Simulation summary

Within r²SCAN+rVV10, In2P2S6 (R3) is found to have a volume of 24.2 Å³/atom.
Within PET-OMAD-S (machine-learned potential), HfTaNb2C4 (I-4m2) is found to have a volume of 11.3 Å³/atom.